Calculated properties

* NaTlFe₂O₆ (R3): r2SCAN+U largest atomic moment 3.66 μB, magnetisation 0.87 T, size of the spin polarisation at Fermi level 100 %, lead of parallel spins over the best other order 23.2 meV per magnetic atom
* Cu2Cl3 (Imm2): r2SCAN+rVV10 largest atomic moment 0.35 μB, magnetisation 0.11 T, size of the spin polarisation at Fermi level 94 %, lead of parallel spins over the best other order 13 meV per magnetic atom
* Mo₄FeNiB₄ (P4/mnc): r2SCAN largest atomic moment 2.43 μB, magnetisation 0.00 T, size of the spin polarisation at Fermi level 0.0 %, lead of parallel spins over the best other order -46 meV per magnetic atom
* Pu₇Mg₅B₆ (P31m): PBE largest atomic moment 5.38 μB, magnetisation 0.00 T, size of the spin polarisation at Fermi level 0.0 %, lead of parallel spins over the best other order -151.6 meV per magnetic atom